Calculations on ZrInNaBr6 [R3] with vdW-DF-cx yield a net magnetic moment of 0.00 μB/formula unit.
With SCAN, we obtain for TaTiRuO6 [P42nm] (remark: doubtful: the run may have ended in a false, metastable or unconverged electronic or spin state) a net magnetic moment of 0.17 μB/formula unit.